Simulation summary

r2SCAN+rVV10 run on Ba₅SnBr₆ in #12 finished: conventional cell volume (24 atoms) = 1089 Å³
PBE+D3 run on Al3AsSb2 in P3m1 finished: unit cell volume = 165.5 Å³, number of atoms in the cell = 6
HSE06 run on ZnSb2O6 in P42/mnm finished: volume of the conventional unit cell = 203.2 Å³, number of formula units Z = 2, volume per atom = 11.29 Å³
r2SCAN+rVV10 run on Na₂Cd in #194 finished: cell volume V = 170.9 Å³, number of atoms in the cell = 6
GFN1-xTB (tight binding) run on GaAl5P5As in Cm finished: unit cell volume (24 atoms) = 518.6 Å³
PBE run on HfAu in Pm-3m finished: unit-cell volume = 39.21 Å³, number of atoms in the cell = 2, volume per atom = 19.60 Å³
HSE06 run on Rb₂NaIrO₆ in #225 finished: cell volume (40 atoms) = 616.2 Å³
r2SCAN+rVV10 run on HBr₂ in #12 finished: conventional cell volume (12 atoms) = 296.6 Å³
SevenNet-l3i5 (machine-learned potential) run on ZrCd₂ in #194 finished: unit-cell volume = 263.5 Å³, number of formula units Z = 4, volume per atom = 21.96 Å³
r2SCAN+U run on CrOsTcO₆ in #146 finished: unit cell volume (hexagonal axes) = 304.3 Å³, number of formula units Z = 3
r2SCAN+U run on NiScF₅ in #15 finished: conventional cell volume = 357.6 Å³, number of atoms in the cell = 28
r2SCAN run on Au2InAlS2Se2 in C2 finished: cell volume = 399.0 Å³, number of formula units Z = 2
PET-OMAD-S (machine-learned potential) run on CsLiPdF₆ in #149 finished: unit-cell volume = 156.7 Å³, number of formula units Z = 1, volume per atom = 17.41 Å³
MACE-MPA-0 (machine-learned potential) run on Nb₃C₂ in #127 finished: conventional cell volume = 122.9 Å³, number of atoms in the cell = 10
vdW-DF3-opt2 run on zinc-blende CdTe finished: cell volume = 279.9 Å³, number of atoms in the cell = 8, volume per atom = 34.99 Å³
PBEsol run on HfWCS in #187 finished: conventional cell volume (Z = 2) = 108.1 Å³
PET-MAD-S 1.6 (machine-learned potential) run on In2Al2N3Sb in Cm finished: unit cell volume = 268.2 Å³, number of formula units Z = 2
r2SCAN run on NiZrO₃ in #161 finished: volume of the conventional unit cell (hexagonal axes) = 338.2 Å³, number of atoms in the cell = 30, volume per atom = 11.27 Å³
HSE06 run on RbBaAsO₄ in #12 finished: unit-cell volume = 489.4 Å³, number of atoms in the cell = 28
revTPSS run on Ca₃N₂ in #164 finished: unit-cell volume = 87.95 Å³, number of formula units Z = 1
r2SCAN run on TiAu4 in I4/m finished: conventional cell volume (Z = 2) = 169.6 Å³
LDA run on HfZr₂S₆ in #164 finished: cell volume (9 atoms) = 160.7 Å³
rev-vdW-DF2 run on AlSe₂ in #164 finished: unit cell volume = 62.65 Å³, number of formula units Z = 1
PBEsol run on Y₃Ni₇Be₂ in #166 finished: conventional cell volume (hexagonal axes) = 480.6 Å³, number of atoms in the cell = 36
r2SCAN run on Ge₅Si₃ in #215 finished: unit cell volume = 173.4 Å³, number of formula units Z = 1
PBEsol run on α-quartz SiO₂ finished: conventional cell volume (9 atoms) = 115.7 Å³
SevenNet-0 (machine-learned potential) run on RhCuAl in #216 finished: unit cell volume (Z = 4) = 184.5 Å³
r2SCAN run on Zn4ScAlO7 in P63/mmc finished: unit cell volume = 294.5 Å³, number of atoms in the cell = 26, volume per atom = 11.33 Å³
r2SCAN run on UGeSe in #139 finished: cell volume (12 atoms) = 271.9 Å³
r2SCAN+rVV10 run on Bi3Se4Br in C2/m finished: volume of the conventional unit cell = 921.3 Å³, number of atoms in the cell = 32
PBEsol run on Ga2ScAlO6 in R-3 finished: conventional cell volume (hexagonal axes, Z = 3) = 308.0 Å³
PET-OMAD-S (machine-learned potential) run on HfZrN₂ in #166 finished: unit-cell volume (hexagonal axes) = 139.0 Å³, number of formula units Z = 3, volume per atom = 11.58 Å³